Computed values

We ran r2SCAN on GaAu4Mg2Ca (#166) and found that its volume of the conventional unit cell (hexagonal axes) is 466.6 Å³, its number of formula units Z is 3 and its volume per atom is 19.44 Å³.